Calculated properties

We ran r2SCAN+rVV10 on AlAcI in P-3m1 and found that its net spin moment (with spin-orbit coupling) is 0.27 μB per formula unit.
We ran r2SCAN+rVV10 on La6GeSb2 in Amm2 and found that its net spin moment (with spin-orbit coupling) is 2.05 μB per formula unit.
When Sn2NiLa3 in Pnma is calculated with DFT-r2SCAN, the net spin moment (with spin-orbit coupling) is 0.95 μB per formula unit.
When TiZr2HfO in P4/mmm is calculated with DFT-r2SCAN, the net spin moment (with spin-orbit coupling) is 0.00 μB per formula unit.